Calculated properties

## YSc2N3 (P-3m1), Zr on Y's site, in the growth that favours it most
r²SCAN with HSE06 band edges results
remark: Its formation energy is below zero at every Fermi level, so either the crystal takes up this defect in bulk, or a competing phase that would limit it isn't listed
formation energy for E<sub>F</sub> in the middle of the band gap: -0.92 eV

## Ag3AuSe2 (I4132), Au on Ag's site, in the growth that favours it most
r²SCAN with HSE06 band edges results
formation energy for E<sub>F</sub> in the middle of the band gap: 0.51 eV

## ordered Mg<sub>0.5</sub>Cd<sub>0.25</sub>Zn<sub>0.25</sub>S (I-42m), Al<sub>Mg</sub> defect, defect formation energy minimized over growth conditions
r²SCAN with HSE06 band edges results
formation energy for E<sub>F</sub> in the middle of the band gap: -0.53 eV

## ordered In<sub>0.5</sub>Al<sub>0.5</sub>Sb (P-4m2), V<sub>In</sub> defect, defect formation energy minimized over growth conditions
r²SCAN+rVV10 with HSE06 band edges results
formation energy for E<sub>F</sub> in the middle of the band gap: 1.87 eV